First-principles data

[r²SCAN] Pd2Pt4Sb (space group P1): worst-axis resistivity scaling figure of merit ρ0 × λ = 22.4 ×10⁻¹⁶ Ω m²
[r²SCAN] Ba6YCu3O11 (space group Cm): Cu–O nearest-neighbor distance = 1.81 Å, Y–O nearest-neighbor distance = 2.06 Å, Ba–O nearest-neighbor distance = 2.57 Å
[r²SCAN] LaRhIn (space group P-62m): F_vib(50 K) = 16 meV atom⁻¹, F_vib(100 K) = 9 meV atom⁻¹, F_vib(200 K) = -22 meV atom⁻¹, F_vib(298 K) = -64 meV atom⁻¹, F_vib(600 K) = -239 meV atom⁻¹, F_vib(1000 K) = -530 meV atom⁻¹
[GFN1-xTB (tight binding)] TaV3C4 (space group Pm-3m): atomic volume = 8.1 Å³/atom
[r2SCAN+U] Tl2Cu3RuF12 (space group C2/m): magnetic polarization J = 0.12 T
[r²SCAN] TaIrSi (space group P21/m), Zn substitutional on Si (next to 5 Ir and 4 Ta), 1/12 substitution: density of states within about 0.4 eV of the Fermi energy = 0.388 states/eV per atom
[HSE] Pb2TeCl2 (space group Pnma): calculated smallest valence-to-conduction band separation at the same k-point = 2.22 eV
[r2SCAN+U] NaCeMgBr6 (space group P-31c): magnetic polarization J = 0.040 T